FeRuO4 (I41md) (start: r²SCAN+U) was studied in G0W0@r2SCAN+U, where its energy separation between spin-up and spin-down conduction band minima from single-shot GW on r2SCAN+U equals 0.00 eV and its valence band edge spin splitting (G0W0 on r2SCAN+U) equals 0.00 eV.

rhombohedral In3VO6 (R-3, rhombohedral) (start: r²SCAN+U) was studied in G0W0@r2SCAN+U, where its energy separation between spin-up and spin-down conduction band minima from single-shot GW on r2SCAN+U equals 0.09 eV and its valence band edge spin splitting (G0W0 on r2SCAN+U) equals 2.68 eV.